DFT results

When NaTmMo2O8 in I-4 is calculated with DFT (r2SCAN), the splitting of the top two valence bands is 0.00 eV. We ran r²SCAN+rVV10 on C5H6OS2 in #33 and found that its splitting of the top two valence bands is 0.00 eV. We ran r²SCAN+rVV10 on GaCl3 (gallium trichloride) in #12 and found that its splitting of the top two valence bands is 0.01 eV. We ran DFT (r2SCAN) on In2Zn2O5 in #194 and found that its splitting of the top two valence bands is 0.00 eV. We ran r²SCAN+rVV10 on NbAgBa3S6 in #167 and found that its splitting of the top two valence bands is 0.00 eV. We ran DFT (r2SCAN) on VCdCuO4 in #63 and found that its splitting of the top two valence bands is 0.06 eV. We ran DFT (r2SCAN) on Ag2ErTbS4 in #35 and found that its splitting of the top two valence bands is 0.45 eV. When AlCa11P9 in #45 is calculated with DFT (r2SCAN), the splitting of the top two valence bands is 0.07 eV. When TlCO3 in #148 is calculated with DFT (r2SCAN), the splitting of the top two valence bands is 0.09 eV. When HgPSe2S in #2 is calculated with r²SCAN+rVV10, the splitting of the top two valence bands is 0.44 eV. We ran DFT (r2SCAN) on WCdBa2O6 in #12 and found that its splitting of the top two valence bands is 0.00 eV. We ran DFT (r2SCAN) on Ta3O7F in Cmmm and found that its splitting of the top two valence bands is 0.18 eV. We ran r²SCAN+rVV10 on C4H6N2O6 in P-1 and found that its splitting of the top two valence bands is 0.26 eV. When CoPS (cobalt phosphosulfide) in #198 is calculated with DFT (r2SCAN), the splitting of the top two valence bands is 0.09 eV. When Pr2O2CN2 in #164 is calculated with DFT (r2SCAN), the splitting of the top two valence bands is 0.00 eV. We ran DFT (r2SCAN) on NaGeO5P in #15 and found that its splitting of the top two valence bands is 0.12 eV.